First-principles data

Calculations on Cu2AgGa2 (Cmmm) with DFT-r2SCAN yield a dNN(Cu–Ga) of 2.50 Å and a dNN(Cu–Ag) of 2.69 Å.
Calculations on Ag₂Pt₃Ba (P6/mmm, no. 191) (fixed BaPt₃Cu₂ cell) with MACE-MPA-0 (machine-learned potential) yield a lowest optical-branch frequency at the BZ center (negative for an imaginary mode) of 65.98 1/cm.
Calculations on In0.0625Al0.3125Ga0.625P/In0.25Al0.3125Ga0.4375P on GaAs(110) with HSE06 with spin–orbit coupling yield a barrier height for electrons going from In₀.₀₆₂₅Al₀.₃₁₂₅Ga₀.₆₂₅P to In₀.₂₅Al₀.₃₁₂₅Ga₀.₄₃₇₅P of 0.064 eV, a barrier height for holes going from In₀.₀₆₂₅Al₀.₃₁₂₅Ga₀.₆₂₅P to In₀.₂₅Al₀.₃₁₂₅Ga₀.₄₃₇₅P of 0.051 eV, a calculated band gap Eg of In₀.₀₆₂₅Al₀.₃₁₂₅Ga₀.₆₂₅P of 1.979 eV and a calculated band gap Eg of In₀.₂₅Al₀.₃₁₂₅Ga₀.₄₃₇₅P of 2.095 eV.
Calculations on beta-SnSe with r2SCAN+rVV10 yield a principal EFG component Vzz at the Sn site of -13.8 ×10²¹ V/m², an EFG asymmetry parameter η at the Sn site of 0.08, a principal EFG component Vzz at the Se site of 0.23 ×10²¹ V/m² and an EFG asymmetry parameter η at the Se site of 0.42.
With DFT-r2SCAN, we obtain for Ga₂Co₄Nb₃ (P3̄m1, no. 164) a magnetization M of 0.55 μB/atom.
With r2SCAN+D3(BJ), we obtain for AuC2N3 (Cmcm) a calculated minimum direct band gap of 2.527 eV.
With DFT-r2SCAN, we obtain for AgVAsO6 (C2/c) a bulk elastic modulus of 109 GPa.
Calculations on Zn₂Au₅Pd₄ (P2/m, no. 10) with DFT-r2SCAN yield an intensity reflection coefficient at 450 nm of 53 %, an intensity reflection coefficient at 550 nm of 57 %, an intensity reflection coefficient at 633 nm of 59 % and an intensity reflection coefficient at 650 nm of 59 %.
With DFT-r2SCAN, we obtain for PtAuIn2 (P-3m1) a wavelength at the reflectance minimum of 430 nm and a R at the reflectance dip of 49 %.
With DFT-HSE06, we obtain for AcTeI (Pmmn, no. 59) a calculated Eg of 2.82 eV.
With DFT-r2SCAN, we obtain for ordered LaGe₀.₅Si₁.₅ (Fmmm, no. 69) a ρ × λ (worst axis) of 20.9 ×10⁻¹⁶ Ω m².
With PET-OMat-S (machine-learned potential), we obtain for ordered Ta₁.₅Nb₀.₅WAg (Pmm2, no. 25) an E_form of 0.18 eV per atom.
With DFT-PBEsol, we obtain for ordered Cs₁.₅K₀.₅Pb₂O₃ (R3, no. 146) a bulk elastic modulus of 19 GPa.
Calculations on ordered Sn₀.₃₇₅Ge₀.₆₂₅ (P4̄m2, no. 115) (biaxially strained by +0.75% in the (110) plane) with MVS yield a calculated Eg of 0.51 eV.
Calculations on MnBr₄ (P2/c, no. 13) with r2SCAN+U+rVV10 yield a magnetization M of 0.60 μB/atom.
Calculations on Ca2ZrWO6 (P21/c) with r2SCAN+U and HSE06 yield a maximum polar-mode LO frequency ωLO of 721 1/cm.